Ta-W-Ti compound Ta2W3Ti2 in R-3m, rhombohedral
functional: HISS
unit cell volume (hexagonal axes, Z = 3): 345.4 Å³
volume per atom: 16.45 Å³

magnesium cadmium telluride (MgCdTe2) in P3m1, trigonal
functional: PBEsol+D3(BJ)
unit cell volume: 129.8 Å³
number of atoms in the cell: 4

Ba2AuN in R3m
functional: SevenNet-l3i5 (machine-learned potential)
volume of the conventional unit cell (hexagonal axes, Z = 3): 353.9 Å³

silver aluminum gallium telluride (Ag4Al3GaTe8) in Cm, monoclinic
functional: DFT-r2SCAN
unit-cell volume: 992.4 Å³
number of formula units Z: 2
volume per atom: 31.01 Å³

Hg-Sn-Bi compound HgSnBi2 in I-42d, tetragonal
functional: DFT-r2SCAN
unit cell volume: 617.1 Å³
number of formula units Z: 4
volume per atom: 38.57 Å³

Sr-Pd-Zn compound Sr3Pd3Zn in Cmcm, orthorhombic
functional: DFT-r2SCAN
volume of the unit cell: 701.1 Å³
number of formula units Z: 4

Nb-Mo compound Nb4Mo in P-1, triclinic
functional: PET-OMat-S (machine-learned potential)
volume of the unit cell (Z = 1): 88.67 Å³

Al2Br2SSe in Pm, monoclinic
functional: PET-OMAD-S+D3(BJ) (machine-learned potential)
unit cell volume: 146.9 Å³
number of formula units Z: 1

WMoSTe3 in Pm
functional: PET-OMat-S+D3(BJ) (machine-learned potential)
volume of the conventional unit cell: 137.1 Å³
number of atoms in the cell: 6

niobium titanium carbide (NbTiC2) in Pmmn, orthorhombic
functional: DFT-r2SCAN
unit cell volume: 85.70 Å³
number of formula units Z: 2

antifluorite dipotassium oxide in Fm-3m, cubic
functional: DFT-r2SCAN
volume of the unit cell (12 atoms): 257.8 Å³

A15 Nb3Pt
functional: optPBE-vdW
unit cell volume (8 atoms): 140.4 Å³

Pb2BiTaO6 in Amm2
functional: DFT (LDA)
unit cell volume (Z = 2): 318.6 Å³

Hf-Zr-Zn compound HfZr4Zn5 in P4/mmm, tetragonal
functional: DFT-PBEsol
unit cell volume: 177.3 Å³
number of formula units Z: 1

strontium thorium vanadium oxide (SrThV2O8) in P21/c, monoclinic
functional: r2SCAN+U
unit cell volume (48 atoms): 659.0 Å³

AlB2-type CrB2 in P6/mmm
functional: DFT-PBEsol
cell volume (3 atoms): 22.23 Å³

RuPt2Li in P4/mmm
functional: DFT-PBEsol
unit cell volume: 56.06 Å³
number of atoms in the cell: 4

Sc-Zr compound ScZr8 in P6/mmm, hexagonal
functional: r2SCAN+SOC
unit cell volume: 207.7 Å³
number of atoms in the cell: 9

AlN (aluminum nitride) in F-43m, cubic
functional: MEAM (force field)
volume of the unit cell (8 atoms): 83.17 Å³

Al2S3 (aluminium sulfide) in C2/m, monoclinic
functional: DFT-PBE
unit cell volume: 383.1 Å³
number of atoms in the cell: 20
volume per atom: 19.15 Å³

CGeSi2 in I-42d, tetragonal
functional: DFT-r2SCAN
cell volume V: 238.3 Å³
number of formula units Z: 4

monoclinic NO2 in P21/c
functional: r2SCAN+D4
volume of the conventional unit cell: 152.4 Å³
number of atoms in the cell: 12

Ta-V-Mo compound Ta3V2Mo3 in Immm, orthorhombic
functional: DFT-r2SCAN
unit cell volume: 254.1 Å³
number of atoms in the cell: 16

Cr-W-Cu-Al compound Cr3WCu4Al4 in I4mm, tetragonal
functional: DFT-PBEsol
conventional cell volume (24 atoms): 303.9 Å³

Au2InGaTe4 in I-42m
functional: DFT-PBEsol
volume of the conventional unit cell: 496.6 Å³
number of formula units Z: 2

C2S2U5 in R-3m, rhombohedral
functional: DFT-r2SCAN
volume of the unit cell (hexagonal axes): 498.1 Å³
number of formula units Z: 3

W-Mo-Co compound W2Mo5Co in Pmmm, orthorhombic
functional: EAM (force field)
unit-cell volume (Z = 1): 123.1 Å³

L12 Ni3Fe in Pm-3m
functional: DFT-r2SCAN
unit cell volume (4 atoms): 43.35 Å³
volume per atom: 10.84 Å³

sodium copper zirconium sulfide (Na2Cu2Zr3S8) in C2/m, monoclinic
functional: DFT-r2SCAN
unit cell volume: 617.4 Å³
number of formula units Z: 2
volume per atom: 20.58 Å³

gallium scandium nitride (Ga2ScN3) in P3m1, trigonal
functional: vdW-DF-cx
unit cell volume: 75.55 Å³
number of atoms in the cell: 6

GeTe4Th in Cmc21, orthorhombic
functional: r2SCAN+rVV10
cell volume: 809.3 Å³
number of formula units Z: 4

strontium vanadium oxide (SrVO2) in C2/m, monoclinic
functional: PET-OMat-S (machine-learned potential)
remark: doubtful
unit cell volume: 108.7 Å³
number of atoms in the cell: 8